First-principles data

We ran PBEsol on Ti2NbIn (Fm-3m, no. 225) and found that its unit cell volume (16 atoms) is 278.9 Å³.